DFT results

PBEsol+DMFT predicts that the (110) surface of PtNi4 in I4/m (4.0 Å film) has an electronic heat capacity coefficient γ of 134.55 mJ/(mol K²).